C$_{12}$Hf$_{3}$Si$_{6}$WZr$_{2}$ (P31m, No. 157) / WC (remark: doubtful: it includes the strain energy of another functional's geometry) / E$_{mix}$ (ref. HfZrSi$_{2}$C$_{4}$ and HfWSi$_{2}$C$_{4}$, both P3m1) -8.121 meV per atom